1. NaLi3SiO4 (I41/a): r2SCAN Si–O nearest-neighbor distance 1.63 Å, Li–O nearest-neighbor distance 1.84 Å, Na–O nearest-neighbor distance 2.41 Å
2. CrRhTe4 (P2/m): r2SCAN+rVV10 Rh–Te nearest-neighbor distance 2.65 Å, Cr–Te nearest-neighbor distance 2.70 Å
3. Pd3CuAu4 (C2/m): r2SCAN Pd–Au nearest-neighbor distance 2.75 Å, Cu–Au nearest-neighbor distance 2.77 Å
4. Ba6S5 (C2/m): r2SCAN+rVV10 Ba–S nearest-neighbor distance 3.10 Å
5. Sc4Ni2AlGe4 (C2/m): r2SCAN Ni–Ge nearest-neighbor distance 2.37 Å, Al–Ge nearest-neighbor distance 2.66 Å, Sc–Ge nearest-neighbor distance 2.71 Å, Sc–Ni nearest-neighbor distance 2.79 Å
6. BiCoS2 (R-3m): r2SCAN Co–S nearest-neighbor distance 2.27 Å, Bi–S nearest-neighbor distance 2.83 Å
7. C8H7NO2 (P21): r2SCAN+rVV10 H–N nearest-neighbor distance 1.02 Å, C–H nearest-neighbor distance 1.08 Å, C–O nearest-neighbor distance 1.23 Å, C–N nearest-neighbor distance 1.35 Å, shortest C–C bond length 1.37 Å
8. Sn2P2O7 (P-1): r2SCAN+rVV10 P–O nearest-neighbor distance 1.51 Å, Sn–O nearest-neighbor distance 2.11 Å
9. Tb2HfS5 (Pnma): r2SCAN Hf–S nearest-neighbor distance 2.51 Å, Tb–S nearest-neighbor distance 2.82 Å
10. PuSbSe (P4/nmm): r2SCAN+rVV10 shortest Sb–Sb bond length 2.95 Å, Pu–Se nearest-neighbor distance 2.98 Å
11. Ni4Sb (I4/m): r2SCAN shortest Ni–Ni bond length 2.46 Å, Ni–Sb nearest-neighbor distance 2.56 Å
12. MgPdAgAl (F-43m): r2SCAN Mg–Ag nearest-neighbor distance 2.74 Å, Mg–Pd nearest-neighbor distance 2.74 Å, Pd–Al nearest-neighbor distance 2.74 Å
13. ScCo2Sb (Fm-3m): r2SCAN Co–Sb nearest-neighbor distance 2.68 Å, Sc–Co nearest-neighbor distance 2.68 Å
14. face-centered cubic Li: r2SCAN shortest Li–Li bond length 3.10 Å
15. Na14Al4O13 (P21/c): r2SCAN Al–O nearest-neighbor distance 1.74 Å, Na–O nearest-neighbor distance 2.21 Å
16. Pd4PtCu7 (P-3m1): r2SCAN shortest Cu–Cu bond length 2.49 Å, Pd–Cu nearest-neighbor distance 2.63 Å, Pt–Cu nearest-neighbor distance 2.65 Å
17. Nb2Ru5Ir (Pbam): r2SCAN Nb–Ru nearest-neighbor distance 2.72 Å, Ru–Ir nearest-neighbor distance 2.73 Å, shortest Ru–Ru bond length 2.74 Å
18. TlHSO4 (P21/m): r2SCAN H–O nearest-neighbor distance 1.20 Å, S–O nearest-neighbor distance 1.44 Å, Tl–O nearest-neighbor distance 2.80 Å
19. LaNiPdAl (P63mc): r2SCAN Ni–Al nearest-neighbor distance 2.52 Å, Pd–Al nearest-neighbor distance 2.56 Å, La–Ni nearest-neighbor distance 2.98 Å
20. Y2Ru3Ge (R-3m): r2SCAN Ru–Ge nearest-neighbor distance 2.61 Å, Y–Ru nearest-neighbor distance 3.05 Å
21. rhombohedral YOF (R-3m): r2SCAN Y–O nearest-neighbor distance 2.26 Å, Y–F nearest-neighbor distance 2.42 Å
22. Rb2KIF6 (P-1): r2SCAN I–F nearest-neighbor distance 2.02 Å, K–F nearest-neighbor distance 2.63 Å, Rb–F nearest-neighbor distance 2.78 Å
23. KBaY(BO3)2 (R3m): r2SCAN B–O nearest-neighbor distance 1.38 Å, Y–O nearest-neighbor distance 2.24 Å, K–O nearest-neighbor distance 2.79 Å, Ba–O nearest-neighbor distance 2.85 Å
24. Nd4S3Br6 (C2/c): r2SCAN+rVV10 Nd–S nearest-neighbor distance 2.78 Å, Nd–Br nearest-neighbor distance 2.97 Å